Simulation summary

1. AgCuAl2Te4 (space group I-4): r²SCAN+rVV10 constant-volume specific heat capacity at 298 K 0.255 J g⁻¹ K⁻¹
2. Mg3SbN (space group Pm-3m), interstitial H: r²SCAN+rVV10, against HSE06's band edges donor level below the CBM 0.21 eV, EA − EV 1.22 eV, energy separation between the deepest defect level and the nearest band edge 0.21 eV, formation energy of interstitial H⁺ with the Fermi level at the valence band maximum 0.81 eV
3. K2NiF4-type Ca₂SiO₄, +0.8% uniaxial strain along [110]: DFT (PBEsol) total (electronic + ionic) dielectric constant 16.6
4. CuBe2GaS4 (space group I-42m), holes: r²SCAN + spin-orbit coupling (PF/τ)_max (300 K, abs(S) ≥ 100 μV/K) 19 ×10¹⁰ W/(m K² s)